Calculated properties

Cu2MoO6Pb [Pbca] / r2SCAN+U / unit cell volume 1117 Å³ / number of formula units Z 8 / volume per atom 13.96 Å³
F8NiY2 [C2/m] / r²SCAN / unit cell volume 285.2 Å³ / number of formula units Z 2 / volume per atom 12.96 Å³
CuNi5 [P-6m2] / EAM (force field) / unit cell volume 66.96 Å³ / number of atoms in the cell 6
CrMnSe2 [P-3m1] / DFT-LDA (remark: not the ground state; doubtful: the cell isn't fully relaxed) / unit cell volume (Z = 1) 56.94 Å³
GaBNP [Pmn21] / r²SCAN / unit cell volume (8 atoms) 93.70 Å³
CaInOY2 [P4/mmm] / rSCAN / unit cell volume (Z = 1) 109.6 Å³ / volume per atom 21.92 Å³
InGaSe2 [P4/nbm] / GGA-PBEsol / unit cell volume (16 atoms) 391.7 Å³
ZrGe2 [P21/m] / GGA-PBEsol / unit cell volume (6 atoms) 106.5 Å³ / volume per atom 17.75 Å³
Co2LiNi [Immm] / r²SCAN / unit cell volume 551.0 Å³ / number of formula units Z 12
As2CdK4 [R-3m] / LAK / unit cell volume (hexagonal axes, Z = 3) 818.4 Å³
Sr2AlNbO6 [Fm-3m] / MACE-MPA-0 (machine-learned potential) / unit cell volume (40 atoms) 488.1 Å³
chalcopyrite-ordered In0.5Ga0.5As / r2SCAN+rVV10 / unit cell volume 402.2 Å³ / number of atoms in the cell 16
Ba2Nb15O32 [R-3] / r²SCAN / unit cell volume (hexagonal axes, Z = 3) 1877 Å³
K3S8TiY3 [R-3m] / r2SCAN+rVV10 / unit cell volume (hexagonal axes, Z = 3) 1168 Å³
GeGaPSe [P3m1] / PET-OMat-S+D3(BJ) (machine-learned potential) / unit cell volume 89.64 Å³ / number of atoms in the cell 4
HfCrCN [P3m1] / GGA-PBEsol (remark: not the ground state) / unit cell volume 83.22 Å³ / number of formula units Z 2 / volume per atom 10.40 Å³
ordered InP0.5As0.5 [P-4m2] / GFN1-xTB (tight binding) / unit cell volume 109.0 Å³ / number of atoms in the cell 4
Ir2KP2 [I4/mmm] / r2SCAN+rVV10 / unit cell volume (Z = 2) 198.1 Å³
GeSiV [P3112] / GGA-PBEsol / unit cell volume (Z = 3) 119.9 Å³
Cr2Mn3O6 [C2/m] / r2SCAN+U / unit cell volume 238.7 Å³ / number of atoms in the cell 22
MnNi [P-6m2] / GGA-PBEsol (remark: not the ground state; doubtful) / unit cell volume (2 atoms) 20.53 Å³ / volume per atom 10.27 Å³
FeGaIr [P-62m] / GGA-PBEsol / unit cell volume 121.8 Å³ / number of formula units Z 3
Ba2IrO6Zn [Fm-3m] / GGA-PBEsol / unit cell volume (40 atoms) 522.5 Å³ / volume per atom 13.06 Å³
CdLiRbTe2 [I-4m2] / DFT-LDA / unit cell volume 296.9 Å³ / number of formula units Z 2 / volume per atom 29.69 Å³
1T-palladium diselenide [P-3m1] / PET-OMAD-S (machine-learned potential) / unit cell volume 57.08 Å³ / number of atoms in the cell 3
ordered Sc0.6In0.4N [R-3m] / r2SCAN+rVV10 / unit cell volume (hexagonal axes, 30 atoms) 353.8 Å³
AgZn2Al [I-4m2] / PET-OMat-S (machine-learned potential) / unit cell volume (8 atoms) 128.0 Å³ / volume per atom 16.00 Å³
FeRuZn4 [Pmmm] / DFT-LDA / unit cell volume (6 atoms) 74.44 Å³
HNiPd5Tl2 [P4/mmm] / GGA-PBEsol / unit cell volume 127.5 Å³ / number of atoms in the cell 9 / volume per atom 14.17 Å³
Hf2ZrTiS8 [P-42m] / SevenNet-l3i5 (machine-learned potential) / unit cell volume 243.3 Å³ / number of atoms in the cell 12
Rh3W [P63/mmc] / PET-OMAD-S (machine-learned potential) / unit cell volume 110.8 Å³ / number of formula units Z 2
HgS3Se3Zn5 [P3m1] / PET-OMat-S+D3(BJ) (machine-learned potential) / unit cell volume 264.8 Å³ / number of atoms in the cell 12 / volume per atom 22.06 Å³